compound, space group, functional, upper limit of the energy barrier to polarisation reversal [meV per atom], upper bound to the double-well depth of the polar distortion [meV per atom], intrinsic coercive field E_c (upper bound) [MV/cm], nonpolar reference energy per atom above the polar state [meV per atom]
MgTa2O6, Pmn21, r2SCAN, 86.5, 86.5, 121, 86.5